Calculated properties

MgCd3Te4 (P-43m), interstitial Ni; r2SCAN; E_bind (single Ni interstitial): -1.92 eV; relaxation volume of one Ni interstitial: 4.0 Å^3; net cell magnetic moment change ΔM for one added Ni atom: 0.00 μ_B